Calculated properties

At the r2SCAN, for the best-conducting or the mean polarisation level, Hf₂InC MAX phase (wavelength: 633, thickness: 10) shows a lowest plasmon energy for the most conductive or the average polarisation of 15.52 eV. According to r2SCAN+rVV10, for the best-conducting or the mean polarisation, trigonal Sr₄C₁₃P₂ (space group P3̄) has a lowest plasmon energy for the most conductive or the average polarisation of 1.87 eV. At the PBEsol, for the best-conducting or the mean polarisation level, cubic Li₇Hg (space group Pm3̄) (wavelength: 555, thickness: 10) shows a lowest plasmon energy for the most conductive or the average polarisation of 6.80 eV. According to r2SCAN+rVV10, for the best-conducting or the mean polarisation, KBaGe3Te (space group Cmcm) (wavelength: 633, thickness: 10) (remark: above a zero of ε1 at 3.26 eV that is too damped to count) has a lowest plasmon energy for the most conductive or the average polarisation of 11.10 eV.